Simulation summary

CaGe2S4 [Pnma] by r²SCAN with spin–orbit coupling -> magnitude of the valence-band spin splitting 0.00 meV, spin-splitting parameter α of the valence band 0.00 eV Å, spin-orbit-induced spin splitting in the conduction band 0.00 meV, conduction-band spin-splitting coefficient α 0.00 eV Å
Y2LuAlO [P4/mmm], 5 GPa by r²SCAN -> calculated E_gap 0.00 eV
Mg2Cd5Te7 [R3m], +2.25% biaxial strain parallel to (0001) by HSE06 -> a-axis lattice constant 4.726 Å, lattice constant c 77.74 Å, mass density 4.981 g/cm3, mean distance to the closest neighbouring atom 2.834 Å, shortest center-to-vertex distance in the Cd coordination polyhedron 2.847 Å, distance from cadmium to the furthest atom in its first coordination sphere 2.872 Å
Rb2Ba2FeNb3O12 [R3m] by PBEsol+U (remark: without LO-TO splitting) -> ω_max(Γ) 818 cm^-1
orthorhombic InVO4, interstitial H atom (H_i) by DD-RSH-CAM -> (0/+) level relative to the valence band maximum 3.18 eV, (0/+) level's depth below the conduction band minimum 3.20 eV
Ca2In6Sn [P-3m1] by r²SCAN -> cell volume per atom 27.4 Å^3/atom
KCrP2S7 [C2] by r²SCAN -> conduction-band effective mass 4.00 m0
CuTeF6 [P-1] by r²SCAN -> conduction-band effective mass 1.30 m0
La2FeAgN [P4/mmm] by r²SCAN -> maximum ρλ over the transport axes 21.7 ×10⁻¹⁶ Ω m²
Cu2B2SeS3 [C2] by r²SCAN -> Kurtz–Perry effective second-harmonic generation coefficient dKP 8.80 pm/V, maximum second-order NLO coefficient d for co-polarized fundamental and SH waves 14.4 pm/V, Miller coefficient 0.025 pm/V
Ba2Sr3Ag4 [P2_1/c] by r²SCAN -> principal component of the electric field gradient at the barium site 3.41 ×10²¹ V/m², EFG asymmetry parameter η at the Ba site 0.83, magnitude of CQ(Ba) 19.5 MHz, highest Ba NQR frequency 10.8 MHz
Ti8CN4 [R-3m], (10-11) surface plane, half a layer of N termination above 4 Ti by r²SCAN -> surface energy γ 2.85 J/m²
CaH2S2 [P-3m1] by rVV10 -> incompressibility 21 GPa
K4Cu3F10 [I4/mmm] by r²SCAN -> NN Cu–F separation 1.93 Å, NN K–F separation 2.63 Å
PdPt2Ag [P4/mmm] by r²SCAN -> CIELAB lightness 87, a* coordinate in CIELAB color space 1, CIELAB b* 3, CIELAB chroma C* 3
Rb2Cu3NpF12 [C2] by r²SCAN+U+rVV10 -> principal component of the electric field gradient at the rubidium site -1.42 ×10²¹ V/m², EFG asymmetry parameter η at the Rb site 0.08, magnitude of CQ(Rb) 4.60 MHz, highest Rb NQR frequency 2.30 MHz
CoSc2TiO6 [R3] by r²SCAN+U -> high-frequency edge of the phonon DOS 735 cm^-1, maximum ωLO(Γ) 718 cm^-1, average phonon frequency ⟨ω⟩ 366 cm^-1, Debye temperature from the mean lattice vibrational frequency 702 K, largest phonon band gap 10 cm^-1, zero-point energy (ZPE) 68.1 meV atom⁻¹
CuMn2(AsO4)2 [P-1] by r²SCAN+U -> elastic constant C11 145 GPa, elastic constant C12 68.0 GPa, elastic constant C13 64.2 GPa, elastic constant C22 104 GPa, elastic constant C23 49.1 GPa, elastic constant C33 127 GPa
Sc3AuSi3 [C2/m] by r²SCAN -> formation energy -0.81 eV atom⁻¹
CuP4 [P2_1/c] by r²SCAN -> CIELAB lightness 68, a* coordinate in CIELAB color space -3, CIELAB b* -5, CIELAB chroma C* 6
Ge2MgS2Te [P3m1] by HSE06 -> conduction-band effective mass 0.29 m0
RbCaInCl4 [I4mm] by r²SCAN+rVV10 -> formation energy -2.11 eV atom⁻¹
HfZrO4 [Pc], La dopant on a Hf site paired with a F dopant on an O site (La_Hf–F_O), ordered alloy by HSE06 (remark: the host may rearrange around F_O–La_Hf(+2); the host may rearrange around La_Hf(+2)) -> Eb (energy cost of separating the pair) for Fermi level at the host's own trapped hole's level 0.04 eV
ZrBeSi [P63/mmc], holes by r²SCAN with spin–orbit coupling (remark: The undoped crystal's own electrons and holes change the coefficient by 10 μV/K or more up to 10²¹ per cm³ at 300 K, up to 10²¹ at 600 K and up to 10²¹ at 900 K, and the second set's often at heavier doping and lower temperature too. Those values, of which some even have their sign reversed, hang on the overlap, and on giving electrons and holes the same relaxation time. HSE06 gives these bands no gap) -> S at carrier concentration 1e+18 cm⁻³ and T = 900 K -15 μV K⁻¹, S at carrier concentration 1e+19 cm⁻³ and T = 900 K -15 μV K⁻¹, S at carrier concentration 1e+20 cm⁻³ and T = 900 K -10 μV K⁻¹, S at carrier concentration 1e+21 cm⁻³ and T = 900 K 30 μV K⁻¹